r2SCAN+rVV10 run on Ag₄MnTe₄ (#121) finished: vib. entropy (50 K) = 104.4 J/(mol K), vib. entropy (100 K) = 213.3 J/(mol K), vib. entropy (200 K) = 352.8 J/(mol K), vib. entropy (298 K) = 439.2 J/(mol K), vib. entropy (600 K) = 594.0 J/(mol K), vib. entropy (1000 K) = 708.3 J/(mol K)
r2SCAN+U run on Ba2LaWO6 (C2/m) finished: vib. entropy (50 K) = 33 J/(mol K), vib. entropy (100 K) = 95 J/(mol K), vib. entropy (200 K) = 202 J/(mol K), vib. entropy (298 K) = 281 J/(mol K), vib. entropy (600 K) = 440 J/(mol K), vib. entropy (1000 K) = 563 J/(mol K)
r2SCAN+rVV10 run on Sr₂MnAs₂ (#72) finished: vib. entropy (50 K) = 24.0 J/(mol K), vib. entropy (100 K) = 73.0 J/(mol K), vib. entropy (200 K) = 145.5 J/(mol K), vib. entropy (298 K) = 192.5 J/(mol K), vib. entropy (600 K) = 278.0 J/(mol K), vib. entropy (1000 K) = 341.0 J/(mol K)
r2SCAN+rVV10 run on potassium tetrachloroplatinate (K₂PtCl₄) (#123) finished: vib. entropy (50 K) = 41.3 J/(mol K), vib. entropy (100 K) = 105.0 J/(mol K), vib. entropy (200 K) = 200.2 J/(mol K), vib. entropy (298 K) = 263.9 J/(mol K), vib. entropy (600 K) = 382.2 J/(mol K), vib. entropy (1000 K) = 470.4 J/(mol K)
r2SCAN+rVV10 run on C₁₈H₂₀CuN₄O₆ (#2) finished: vib. entropy (50 K) = 64 J/(mol K), vib. entropy (100 K) = 162 J/(mol K), vib. entropy (200 K) = 338 J/(mol K), vib. entropy (298 K) = 495 J/(mol K), vib. entropy (600 K) = 911 J/(mol K), vib. entropy (1000 K) = 1348 J/(mol K)
DFT (r2SCAN) run on YWN₃ (#40) finished: vib. entropy (50 K) = 8.5 J/(mol K), vib. entropy (100 K) = 28.5 J/(mol K), vib. entropy (200 K) = 68.5 J/(mol K), vib. entropy (298 K) = 101.5 J/(mol K), vib. entropy (600 K) = 174.0 J/(mol K), vib. entropy (1000 K) = 234.0 J/(mol K)
r2SCAN+rVV10 run on BaSn₂S₃ (#11) finished: vib. entropy (50 K) = 36.6 J/(mol K), vib. entropy (100 K) = 92.4 J/(mol K), vib. entropy (200 K) = 175.2 J/(mol K), vib. entropy (298 K) = 230.4 J/(mol K), vib. entropy (600 K) = 332.4 J/(mol K), vib. entropy (1000 K) = 408.0 J/(mol K)
DFT (r2SCAN) run on Ba₄AgAuO₆ (#63) finished: vib. entropy (50 K) = 46 J/(mol K), vib. entropy (100 K) = 132 J/(mol K), vib. entropy (200 K) = 271 J/(mol K), vib. entropy (298 K) = 372 J/(mol K), vib. entropy (600 K) = 568 J/(mol K), vib. entropy (1000 K) = 716 J/(mol K)
r2SCAN+U run on Mn₂FeF₆ (#136) finished: vib. entropy (50 K) = 17.1 J/(mol K), vib. entropy (100 K) = 63.9 J/(mol K), vib. entropy (200 K) = 159.3 J/(mol K), vib. entropy (298 K) = 233.1 J/(mol K), vib. entropy (600 K) = 378.9 J/(mol K), vib. entropy (1000 K) = 490.5 J/(mol K)
DFT (r2SCAN) run on hcp Ag (P63/mmc) finished: vib. entropy (50 K) = 6.7 J/(mol K), vib. entropy (100 K) = 18.4 J/(mol K), vib. entropy (200 K) = 33.9 J/(mol K), vib. entropy (298 K) = 43.5 J/(mol K), vib. entropy (600 K) = 60.7 J/(mol K), vib. entropy (1000 K) = 73.4 J/(mol K) [lab value: Ag (native silver, Fm-3m): standard entropy 42.55 J/(mol K) (298 K)]
r2SCAN+rVV10 run on LaSe2 (P21/c) finished: vib. entropy (50 K) = 15.0 J/(mol K), vib. entropy (100 K) = 45.9 J/(mol K), vib. entropy (200 K) = 90.6 J/(mol K), vib. entropy (298 K) = 118.8 J/(mol K), vib. entropy (600 K) = 170.4 J/(mol K), vib. entropy (1000 K) = 208.2 J/(mol K)
DFT (r2SCAN) run on CsAs₃O₈ (#15) finished: vib. entropy (50 K) = 28 J/(mol K), vib. entropy (100 K) = 71 J/(mol K), vib. entropy (200 K) = 154 J/(mol K), vib. entropy (298 K) = 228 J/(mol K), vib. entropy (600 K) = 398 J/(mol K), vib. entropy (1000 K) = 541 J/(mol K)
r2SCAN+rVV10 run on germanium antimonide (GeSb) (#12) finished: vib. entropy (50 K) = 12.6 J/(mol K), vib. entropy (100 K) = 31.0 J/(mol K), vib. entropy (200 K) = 59.0 J/(mol K), vib. entropy (298 K) = 77.4 J/(mol K), vib. entropy (600 K) = 111.4 J/(mol K), vib. entropy (1000 K) = 136.6 J/(mol K)
DFT (r2SCAN) run on Cu₂CdSiTeS₃ (#8) finished: vib. entropy (50 K) = 38.4 J/(mol K), vib. entropy (100 K) = 99.2 J/(mol K), vib. entropy (200 K) = 196.0 J/(mol K), vib. entropy (298 K) = 265.6 J/(mol K), vib. entropy (600 K) = 397.6 J/(mol K), vib. entropy (1000 K) = 497.6 J/(mol K)
DFT (r2SCAN) run on Al2S3 (I41/amd) finished: vib. entropy (50 K) = 4.5 J/(mol K), vib. entropy (100 K) = 23.0 J/(mol K), vib. entropy (200 K) = 69.5 J/(mol K), vib. entropy (298 K) = 109.0 J/(mol K), vib. entropy (600 K) = 188.5 J/(mol K), vib. entropy (1000 K) = 251.0 J/(mol K) [lab value: Al2S3 (P61): standard entropy 116.9 J/(mol K) (single crystal, 298 K)]
r2SCAN+rVV10 run on Cd₄SeS₃ (#31) finished: vib. entropy (50 K) = 56.8 J/(mol K), vib. entropy (100 K) = 126.4 J/(mol K), vib. entropy (200 K) = 232.0 J/(mol K), vib. entropy (298 K) = 304.8 J/(mol K), vib. entropy (600 K) = 439.2 J/(mol K), vib. entropy (1000 K) = 540.0 J/(mol K)